DFT results

Q: What does DFT-r2SCAN give for BaRhAl4 (space group Pmma)?
A: The volume per atom is 21.6 Å3/atom.